Al9Pt2Ba [I4_1/amd, tetragonal] by r²SCAN -> reflectivity at 450 nm 62 %, reflectivity at 550 nm 61 %, reflectivity at 633 nm 63 %, reflectivity at 650 nm 64 %
a-Te0.55Ge0.37Se0.08 by r2SCAN with HSE06's shift (remark: a learned potential made the glass) -> index of refraction at 1550 nm 4.475
Ag2SiS3 [P2_1/c, monoclinic], Ag 3d core level, reference: silver, in space group 225 by r²SCAN -> binding energy with respect to the top of the valence band 367.52 eV, core-level shift (CLS) -0.78 eV, initial-state contribution to the core-level shift -1.79 eV, relaxation contribution to the binding energy shift 1.01 eV
Ba3BiO3Cl3 [Pnma] by r2SCAN+rVV10 -> average on-site force constant of Ba 96 N/m, average on-site force constant of Bi 317 N/m, average on-site force constant of O 144 N/m, average on-site force constant of Cl 41 N/m
Im-3m W(111)/Fddd TiGe2(010) interface by r2SCAN+rVV10 -> ideal work of separation 4.14 J m⁻², shortest film–substrate distance 2.50 Å, ΔΦ (W relative to TiGe2) -0.366 eV
Ru2NdB2 [Fddd, orthorhombic] by r²SCAN -> elastic tensor component C44 44.2 GPa, elastic tensor component C55 54.8 GPa, elastic tensor component C66 87.5 GPa
CsBaSbSe4 [P21/m] by r2SCAN+rVV10 -> energy above hull (E_hull) 5 meV/atom, atomization energy per atom 3.57 eV atom⁻¹, density ρ 4.65 g/cm^3, formation energy per atom including spin-orbit coupling -1.200 eV atom⁻¹
anti-bixbyite magnesium arsenide by r²SCAN -> rms vibrational amplitude of magnesium along a single axis at T = 0 K 0.060 Å, rms vibrational amplitude of arsenic along a single axis at T = 0 K 0.043 Å
ScAl7N8 [Cm], N vacancy, site 2a at 0.76 0 0.65 by r2SCAN with HSE06 band edges (remark: further charges may be stable) -> PL FWHM (300 K, hole capture, initial charge 0) 0.55 eV
Cu2MgGeSe4 [I-42m, tetragonal], +3% uniaxial strain along [001], other dimensions held by r²SCAN -> lowest optical phonon frequency at Γ (imaginary shown as negative) 64.25 cm-1
Pd2AuSi4 [R-3m] by r²SCAN -> Re(ε) at 633 nm -5.6, optical dielectric constant (imaginary part, 633 nm) 16
paraelastic neodymium pentaphosphate by r²SCAN (remark: 4f levels left out) -> theoretical minimum vertical gap between the valence and conduction bands 6.30 eV
HfNiYN3 [R3m, rhombohedral] by r²SCAN -> density ρ 7.31 g/cm^3, energy above the convex hull of competing phases 226 meV/atom, atomization energy per atom 6.09 eV atom⁻¹
FrTe2O6 [R-3m, rhombohedral] by r2SCAN shifted to the HSE06 gap -> theoretical absorption edge offset above E_g 0.02 eV, energy at which direct absorption first reaches 10 per micrometre 1.88 eV, direct absorption coefficient at 589 nm 14 per μm, photovoltaic efficiency limit of a 0.5 μm film from direct optical transitions 31.3 %
KZrHP2O8 [P2/c, monoclinic] by r²SCAN -> theoretical minimum vertical gap between the valence and conduction bands 5.00 eV
CaRaSe2 [R-3m, rhombohedral] by r²SCAN -> lowest optical phonon frequency at Γ (imaginary shown as negative) 80.62 cm-1
Ba4Se3 [R-3m, rhombohedral] by r2SCAN+rVV10 -> electron population outside the atomic regions per formula unit 0.51
Im-3m Na(110)/P4/mmm TaRu(110) interface, coincidence cell 4 by r2SCAN+rVV10 -> ideal work of separation 1.44 J m⁻², shortest film–substrate distance 2.88 Å, ΔΦ (Na relative to TaRu) -1.83 eV
GaCo2Ge2 [P-3m1, trigonal], (0001)-oriented surface, 14.1 Å film by HSE (remark: doubtful: it includes the strain energy of another functional's geometry) -> surface formation energy 1.3 J m⁻²
rubidium trimolybdate [C2/c, monoclinic] by r2SCANh -> theoretical minimum vertical gap between the valence and conduction bands 4.77 eV, theoretical band gap in the presence of spin-orbit coupling 4.71 eV, density ρ 3.90 g/cm^3, energy above the convex hull of competing phases -6 meV/atom
ZrHfN2 [C2/m, monoclinic], (010)-oriented surface, 4.7 Å film by WC -> electron work function 3.6 eV
C7H4CdN4O3 [P2_1/c, monoclinic] by r2SCAN+rVV10 -> electric field gradient V_zz at Cd 13.5 ×10²¹ V/m², (V_xx − V_yy)/V_zz at the Cd site 0.70
Rb2BrF7 [C2/c, monoclinic] by r²SCAN -> energy above hull (E_hull) 43 meV/atom, atomization energy per atom 2.69 eV atom⁻¹, density ρ 3.82 g/cm^3
SnCoTeO6 [P-31c, trigonal] by r2SCAN+U -> electron effective mass in the ab plane 0.30 m_0, electron mass parallel to the c-axis 0.35 m_0